{"formula": "TlFeBr3", "sg": "Amm2", "xc": "DFT-PBE", "cell volume V [Å³]": 608.0, "number of formula units Z": 4, "volume per atom [Å³]": 30.40}